Calculated properties

Formula	Space group	Method	Result	expt.
RbPt₂S₃	P3̄m1	r2SCAN+rVV10	convex hull distance ΔE_hull 0.0 meV per atom; crystal binding energy relative to isolated atoms 4.51 eV atom⁻¹; D_calc 6.61 g/cm3; energy of formation including the spin-orbit interaction -0.774 eV atom⁻¹	-
LaCeH₂Se₂	P6̄m2	r2SCAN	convex hull distance ΔE_hull 1 meV per atom; crystal binding energy relative to isolated atoms 4.65 eV atom⁻¹; D_calc 6.25 g/cm3	-
stringhamite (CaCuSiO₄·H₂O)	-	r2SCAN+U	convex hull distance ΔE_hull 0.0 meV per atom; D_calc 3.38 g/cm3	density 3.359 g/cm³ (stringhamite, calculated from unit cell, X-ray)
BiGaAl₂O₆	C2/c	r2SCAN	convex hull distance ΔE_hull 112 meV per atom; crystal binding energy relative to isolated atoms 5.34 eV atom⁻¹; D_calc 5.66 g/cm3; energy of formation including the spin-orbit interaction -2.354 eV atom⁻¹	-